Calculated properties

dielectric-dependent PBE0 gives a film of a-Al₀.₅Si₀.₅O₁.₀₇N₀.₄₆ on GaN (remark: a learned potential made the glass) a calculated electronic band gap of the insulating layer of 6.415 eV.
dielectric-dependent PBE0 gives a film of a-Ti₀.₈Ta₀.₂O₂.₁ on GaN (remark: a learned potential made the glass) a calculated electronic band gap of the insulating layer of 4.865 eV.
dielectric-dependent PBE0 gives amorphous Hf0.8Al0.2O1.9 on SiGe3 (remark: a learned potential made the glass; this method failed its lab check) a calculated electronic band gap of the insulating layer of 6.390 eV.
dielectric-dependent PBE0 gives a film of a-Ta₀.₆Hf₀.₄O₂.₃ on GaN (remark: a learned potential made the glass) a calculated electronic band gap of the insulating layer of 5.635 eV.
dielectric-dependent PBE0 gives a film of a-Zr₀.₆Nd₀.₄O₁.₈ on GaN (remark: a learned potential made the glass; 4f levels left out) a calculated electronic band gap of the insulating layer of 5.574 eV.
dielectric-dependent PBE0 predicts that a film of a-Sc₀.₈Al₀.₂O₁.₂₉N₀.₁₄ on GaN (remark: a learned potential made the glass) has a calculated electronic band gap of the insulating layer of 5.190 eV.
dielectric-dependent PBE0 predicts that a film of a-Mg₀.₅Ta₀.₅O₁.₀₇N₀.₄₆ on GaN (remark: a learned potential made the glass) has a calculated electronic band gap of the insulating layer of 4.436 eV.
dielectric-dependent PBE0 predicts that amorphous Ga0.8Hf0.2O1.6 on 4H-SiC (remark: a learned potential made the glass) has a calculated electronic band gap of the insulating layer of 5.076 eV.
dielectric-dependent PBE0 predicts that a film of a-Ga₂Hf₂O₇ on GaN (remark: a learned potential made the glass) has a calculated electronic band gap of the insulating layer of 5.597 eV.